Computed values

1. potassium scandium tungstate (KScW2O8) [C2/c]: r2SCAN, harmonic r2SCAN ratio of the top to the bottom of the first phonon gap (1 if gapless) 1.02, zero-point energy E_ZP from r2SCAN phonons 70.5 meV/atom, r2SCAN vibrational entropy at 298 K 233 J/(mol K)